Computed values

Calculations on the Zr–Be complex (ZrGa–BeGa) in beta-gallium(III) oxide (C2/m) with r2SCAN yield a transition level above valence band (+1/0) of -0.02 eV.
With r2SCAN, we obtain for tetragonal Ti-Ni-Pd compound TiNiPd2 (P4/mmm) a formation energy of -0.54 eV per atom.
With r2SCAN+rVV10, we obtain for monoclinic SbSe6Tl5 (C2/m) a unscreened plasma energy of free electrons of 1.62 eV, a least unscreened plasma energy over polarisations of 1.33 eV, a lowest plasmon of 14.31 eV, a sunlight absorbed by an opaque piece of 52 %, a daylight through a 10 nm film of 23 % and a width of hyperbolic range of 0.00 eV.
Calculations on conduction electrons in orthorhombic Sr2Pd3P3 (strontium palladium phosphide) (Immm) with r2SCAN + spin-orbit coupling (remark: The undoped crystal's own electrons and holes change the coefficient by 10 μV/K or more up to 10²¹ per cm³ at 300 K, up to 10²¹ at 600 K and up to 10²¹ at 900 K, and the second set's often at heavier doping and lower temperature too. Those values hang on the overlap, and on giving electrons and holes the same relaxation time. r2SCAN can close a real gap) yield a Seebeck coefficient at 600 K (doping 1e+21 per cm³) of -2 μV/K.
With r2SCAN, we obtain for Sc6RuPt5 (Cmmm) a nearest neighbours (Sc–Pt) of 2.78 Å and a nearest neighbours (Sc–Ru) of 2.81 Å.
With r2SCAN, we obtain for monoclinic As5GeLi11 (Cm) an electrons per atom (filled shells, Ge 4s) of 1.4, a band centre from the Fermi level (filled shells, Ge 4s) of -9.24 eV, an electrons per atom (filled shells, Ge 4p) of 2.4, an electrons per atom (filled shells, As 4s) of 1.7, a band centre from the Fermi level (filled shells, As 4s) of -10.18 eV and an electrons per atom (filled shells, As 4p) of 4.6.
Calculations on hexagonal SrRh6As4 (strontium rhodium arsenide) (P-6m2) with r2SCAN yield a permittivity at 633 nm (ε1) of 6.4 and a permittivity at 633 nm (ε2) of 21.
With r2SCAN, we obtain for tetragonal CaNiSn2Ge (calcium nickel tin germanide) (I4mm) a density of 6.249 g/cm³, a mean distance to the nearest neighbour of 2.582 Å, a lattice constant a of 4.556 Å, a lattice constant c of 10.47 Å and a mean distance from the Ca site to its 17 nearest neighbours of 3.467 Å.
With r2SCAN+SOC, we obtain for orthorhombic Br4Cl4CsFr3 (Amm2) (remark: doubtful: it includes the strain energy of another functional's geometry) a formation energy of -1.56 eV per atom.
Calculations on hexagonal RbSc3Se4 (rubidium scandium selenide) (P63/mmc) with r2SCAN+rVV10 yield an elongation of the equilibrium shape of 1, a flatness of the equilibrium shape of 1.27, a share of the equilibrium shape on its main form of face of 32 %, a mean surface energy of the equilibrium shape of 0.72 J/m², a formation energy of a 5 nm particle of -1.712 eV per atom and a sphericity of the equilibrium shape of 0.92.
Calculations on monoclinic NaAg2InF6 (sodium silver indium fluoride) (P21/c) with r2SCAN yield a nearest neighbours (In–F) of 2.08 Å, a nearest neighbours (Na–F) of 2.24 Å and a nearest neighbours (Ag–F) of 2.41 Å.
Calculations on Zr2Rh3Zn2 (C2/m) with r2SCAN yield a permittivity at 633 nm (ε1) of 2.1 and a permittivity at 633 nm (ε2) of 20.
With r2SCAN, we obtain for tetragonal Ti-Ni-Zn compound TiNi9Zn2 (P4/mmm) a shear modulus of 90.9 GPa, a Young's modulus of 237 GPa, a Poisson ratio of 0.30, a density of 8.78 g/cm³, a hydrostatic bulk modulus of 200 GPa and a universal anisotropy index of 1.2.
Calculations on cubic Dy3InC (dysprosium indium carbide) (Pm-3m) with r2SCAN + spin-orbit coupling (remark: The undoped crystal's own electrons and holes change the coefficient by 10 μV/K or more up to 10²⁰ per cm³ at 300 K, up to 10²⁰ at 600 K and up to 10²¹ at 900 K, and the second set's often at heavier doping and lower temperature too. Those values, of which some even have their sign reversed, hang on the overlap, and on giving electrons and holes the same relaxation time. r2SCAN can close a real gap. In the DFT code and without spin-orbit coupling, HSE06 gives these bands no gap) yield a undoped Seebeck coefficient with scattering by density of states (300 K) of -5 μV/K, a undoped Seebeck coefficient with scattering by density of states (600 K) of -24 μV/K and a undoped Seebeck coefficient with scattering by density of states (900 K) of -39 μV/K.
With HSE06, we obtain for trigonal VPt4Si5 (vanadium platinum silicide) (P3m1) a formation energy of -0.56 eV per atom.
With r2SCAN, we obtain for orthorhombic BS2Y3 (Fddd) a calculated band gap of 0.00 eV.
Calculations on monoclinic CsK2Rb2F5 (cesium potassium rubidium fluoride) (C2/m) with r2SCAN+D3(BJ) (remark: doubtful: it includes the strain energy of another functional's geometry) yield a formation energy of -2.93 eV per atom.
With HSE06 + spin-orbit coupling, we obtain for holes in Ba2HfSe4 (I4/mmm) a Seebeck coefficient at 600 K (doping 1e+18 per cm³) of 699 μV/K, a Seebeck coefficient at 600 K (doping 1e+19 per cm³) of 501 μV/K, a Seebeck coefficient at 600 K (doping 1e+20 per cm³) of 307 μV/K and a Seebeck coefficient at 600 K (doping 1e+21 per cm³) of 134 μV/K.
Calculations on orthorhombic RbLaMgS3 (rubidium lanthanum magnesium sulfide) (Cmcm) with r2SCAN+rVV10 yield a nearest neighbours (Mg–S) of 2.40 Å, a nearest neighbours (La–S) of 2.88 Å and a nearest neighbours (Rb–S) of 3.41 Å.
With r2SCAN+rVV10, we obtain for monoclinic LiPaS3 (lithium protactinium sulfide) (C2/m) a calculated band gap of 2.05 eV.
Calculations on orthorhombic F5GeIn (Immm) with r2SCAN (remark: elastically unstable) yield an elastic constant (C11) of 187 GPa, an elastic constant (C12) of 39.2 GPa, an elastic constant (C13) of 17.7 GPa, an elastic constant (C22) of 99.4 GPa, an elastic constant (C23) of 17.1 GPa and an elastic constant (C33) of 251 GPa.
Calculations on trigonal BrI7Pb4 (P3m1) with r2SCAN+rVV10 yield a nearest neighbours (Pb–Br) of 3.06 Å and a nearest neighbours (Pb–I) of 3.23 Å.
Calculations on LiNbOsPb (F-43m) with LDA yield a lowest optical phonon at the zone centre (negative if imaginary) of 153.8 cm⁻¹.
With r2SCAN, we obtain for Na3TlO2 (Pnma) a static dielectric constant of 11.2.
Calculations on orthorhombic YSe3 (yttrium selenide) (Cmcm) with r2SCAN+rVV10 yield an exfoliation energy of 23.2 meV/Å², an exfoliation energy of 44 meV/atom, a layer states at Fermi level of 0.16 per eV per atom, a layer work function of 5.61 eV and a layer thickness between outermost nuclei of 8.63 Å.
Calculations on tetragonal Fe2B (I4/mcm) with WC yield a net magnetic moment of 1.20 μB per atom. When it is measured, the saturation moment per atom is 1.28 μB (Al2Cu type, bulk magnetic measurements).
Calculations on hexagonal Sc-Ti-Al compound ScTiAl (P63/mmc) with r2SCAN yield an absorption of a small sphere in water (400 to 700 nm) of 18 μm²/μm³ and an absorption of a small sphere in water (700 to 1350 nm) of 4.2 μm²/μm³.
With r2SCAN+rVV10 shifted to the HSE06 gap, we obtain for rhombohedral Tl3Y3HfS8 (thallium yttrium hafnium sulfide) (R-3m) a calculated onset above band gap of 1.02 eV, an onset of direct absorption at 10 per μm of 3.29 eV, a direct absorption at 589 nm of 0.020 per μm and an efficiency of an ideal solar cell 0.5 μm thick by direct absorption of 5.6 %.
With r2SCAN+U, we obtain for trigonal MnPtTiO6 (manganese platinum titanium oxide) (P-31c) a mean electron effective mass of 2.00 electron masses.
With r2SCAN, we obtain for cubic YbCo4P12 (ytterbium cobalt phosphide) (Im-3) a plasma frequency of 2.47 eV, a rms Fermi velocity of 2.60 ×10⁵ m/s, a resistivity times mean free path of 22.6 ×10⁻¹⁶ Ω m² and a spin polarisation of current of 21 %.
Calculations on monoclinic LiTlNpCl5 (lithium thallium neptunium chloride) (C2/c) with r2SCAN+rVV10 yield a distance to the next valence band of its spin of 0.10 eV.
Calculations on Cs2NpBr6 (Fm-3m) with r2SCAN+rVV10 yield a vibrational free energy (50 K) of 13 meV/atom, a vibrational free energy (100 K) of 2 meV/atom, a vibrational free energy (200 K) of -35 meV/atom, a vibrational free energy (298 K) of -84 meV/atom, a vibrational free energy (600 K) of -278 meV/atom and a vibrational free energy (1000 K) of -595 meV/atom.